First-principles data

At the GGA-PBEsol level, orthorhombic CdBeO$_{2}$ (Pmn2$_{1}$, orthorhombic) shows a unit cell volume of 82.81 Å³ and a number of atoms in the cell of 8.
According to GGA-PBE, tetragonal Sn$_{2}$Pt$_{4}$Sr (I4/mcm, tetragonal) has a unit cell volume (Z = 4) of 585.2 Å³ and a volume per atom of 20.90 Å³.
According to HSE, hexagonal Y$_{2}$GeC (P6$_{3}$/mmc, hexagonal) has a unit cell volume (Z = 2) of 166.7 Å³.
At the GGA-PBEsol level, orthorhombic Ni$_{3}$Pt$_{3}$Pd$_{2}$ (Pmmm, orthorhombic) shows a unit cell volume of 106.2 Å³ and a number of atoms in the cell of 8.